{"formula": "La2AuSn2 intermetallic", "sg": "C2/m", "xc": "r2SCAN meta-GGA", "average volume per atom [Å³ per atom]": 28}
{"formula": "GeO2", "sg": "P6322", "xc": "r2SCAN meta-GGA", "electron effective mass m_n* (density of states) [m₀]": 0.46, "300 K effective density of conduction-band states N_C [cm⁻³]": 7.9e+18, "ΔE to next CB [eV]": 1.60, "m_h* [m₀]": 3.6, "density of states effective mass of holes [m₀]": 5.5, "effective density of states for holes at room temperature [cm⁻³]": 3.2e+20}
{"formula": "MnIr4Ga3 intermetallic", "sg": "Pmmm", "xc": "r2SCAN meta-GGA", "DOS at the Fermi level (SOC included) [per eV per atom]": 0.19}
{"formula": "SrIrZnGa2", "sg": "P4/mmm", "xc": "r2SCAN meta-GGA", "Sr 4d partial density of states at the Fermi level per eV per Sr atom": 1.09, "Ir 5d partial density of states at the Fermi level per eV per Ir atom": 0.70, "Zn 3d partial density of states at the Fermi level per eV per Zn atom": 0.008, "Ga 4s partial density of states at the Fermi level per eV per Ga atom": 0.022, "Ga 4p partial density of states at the Fermi level per eV per Ga atom": 0.42}
{"formula": "ScIrSn intermetallic", "sg": "F-43m", "xc": "r2SCAN meta-GGA", "formation energy from the elements [eV per atom]": -0.8}
{"formula": "lithium rubidium molybdate", "sg": "Cc", "case": "Rb-site vacancy (V_Rb)", "xc": "r2SCAN with HSE06 band edges", "remark": "further charges may be stable", "trap level E_t − E_v (0/−) [eV]": 1.50, "trap depth E_c − E_t (0/−) [eV]": 4.63}
{"formula": "Y3ScMg4 intermetallic", "sg": "P4/mmm", "xc": "r2SCAN meta-GGA", "C_abs/V of a small sphere in water (400–700 nm) [μm²/μm³]": 21, "C_abs/V of a small sphere in water (700–1350 nm) [μm²/μm³]": 6.9}
{"formula": "Y3ZrN4", "sg": "Cmmm", "xc": "r2SCAN-L", "formation energy from the elements [eV per atom]": -1.9}
{"formula": "CuPd(110)–YTaO4(010) interface", "xc": "r2SCAN+rVV10", "film–substrate separation [Å]": 2.12}
{"formula": "NbCoGe (niobium cobalt germanide)", "sg": "P6_3mc", "case": "(11-20) face, 6.0-Å-thick slab", "xc": "DFT (PBEsol)", "net magnetization [Bohr magnetons per atom]": 0.2}
{"formula": "Ca3SnTe4 (calcium tin telluride)", "sg": "Pm-3m", "xc": "r2SCAN+rVV10", "G-modulus [GPa]": 27, "modulus of elasticity in tension [GPa]": 66}
{"formula": "CuAu-ordered GaAlAs2", "sg": "P-4m2", "case": "(100) surface, ending in AlAs over GaAs, from the bulk band edges", "xc": "HSE06 hybrid DFT", "E_vac − E_CBM [eV]": 3.6}
{"formula": "Mg2PdAl intermetallic", "sg": "P6_3/mmc", "xc": "r2SCAN meta-GGA", "unscreened Drude plasma frequency ħω_p [eV]": 6.02, "minimum unscreened ħω_p over polarizations [eV]": 3.68, "energy of the lowest plasmon mode [eV]": 14.33, "plasmonic quality factor −ε_1/ε_2 at 633 nm": 0.16, "opaque-surface solar absorptance α_sol [%]": 36, "luminous transmittance of a 10 nm thick film [%]": 25}
{"formula": "SrMgSF2", "sg": "P4mm", "xc": "r2SCAN meta-GGA", "a [Å]": 3.945, "cell length c [Å]": 5.586, "D_calc [g/cm3]": 3.476, "average nearest-neighbor distance [Å]": 2.227}
{"formula": "Mg3RhSn intermetallic", "sg": "Cmcm", "case": "(131) face", "xc": "r2SCAN meta-GGA", "surface energy σ [J/m²]": 1.0}
{"formula": "Mg3LaSc2 intermetallic", "sg": "P4/mmm", "xc": "HSE06 hybrid DFT", "incompressibility [GPa]": 43}